TiNiAl<sub>2</sub> [I4/mmm] was studied in DFT-LDA, where its magnetic moment per formula unit equals 0.00 μB.